Simulation summary

Ti3P-type Ta3Si by r2SCAN meta-GGA => ratio of the second-greatest to the greatest of the three principal plasma energies 0.89, share of sunlight that a flat surface absorbs 42 %, transmittance of daylight through a film 10 nm thick 20 %, plasmonic quality −ε1/ε2 at 633 nm 0.00, reflectance at 633 nm 54 %, contrast of the reflectance between polarisations at 633 nm 3 points
orthorhombic AgZn3 (Pmmn, orthorhombic) by r2SCAN meta-GGA => mean Bader charge (Ag) -0.37 e, mean Bader charge (Zn) 0.12 e
tetragonal TiWB2 (I41md, tetragonal) by r2SCAN meta-GGA (remark: with spin-orbit coupling) => energy above competing phases 41 meV/atom
cubic Fr2NaTlCl6 (Fm-3m, cubic) by HSE06 hybrid DFT (remark: doubtful) => calculated widest gap near the Fermi level 3.201 eV
tetragonal Sc4CuAg3 (P4/mmm, tetragonal) by r2SCAN meta-GGA => wavelength (dip in reflectance) 520 nm, reflectance (dip in reflectance) 31 %
tetragonal Y3AgGa12 (P4/mmm, tetragonal), neutral point defect Ag_{Y} (site 1 of 2), supercell of 32 atoms by r2SCAN+D3(BJ)-ATM => density of states within about 0.4 eV of the Fermi level 0.345 states/eV per atom
tetragonal Ti2RuRh9 (P4/mmm, tetragonal) by r2SCAN meta-GGA => absorption of a small sphere in water (400 to 700 nm) 6.8 μm²/μm³, absorption of a small sphere in water (700 to 1350 nm) 2.3 μm²/μm³
La2YIn3Se6 (C2/m) by HSE12s => calculated band gap 1.34 eV
orthorhombic Ag3CuF8 (C222, orthorhombic) by r2SCAN + spin-orbit coupling => spin magnetisation 0.12 T
monoclinic In5W8O20 (P21/c, monoclinic) by r2SCAN meta-GGA => energy of formation -1.88 eV/atom
tetragonal V2MoAu (P4/mmm, tetragonal) by DFT (PBEsol) => bulk modulus 214 GPa
cubic ordered Ba0.25Sr0.75F2 (Pm-3m, cubic), point defect Li_{Sr}, under the most favorable growth conditions for the defect by r2SCAN with HSE06 band edges => formation energy with Fermi level in mid gap -0.12 eV
triclinic Ca3AgC (P-1, triclinic) by r2SCAN meta-GGA => energy of formation -0.13 eV/atom
orthorhombic ZrV2Mo (Immm, orthorhombic) by r2SCAN meta-GGA => colour CIELAB (L*) 79, colour CIELAB (a*) 3, colour CIELAB (b*) 0.00, colour CIELAB (C*) 3
monoclinic Li2AgI3 (Cc, monoclinic) by r2SCAN+rVV10 shifted to the HSE06 gap => refractive index at long wavelengths 1.91, electronic permittivity 3.66, refractive index at 589 nm 1.97, birefringence at long wavelengths 0.003, birefringence at 589 nm 0.004, Abbe number 23
hexagonal ZnSc3N2 (P63/mmc, hexagonal) by r2SCAN meta-GGA => hydrostatic bulk modulus 122 GPa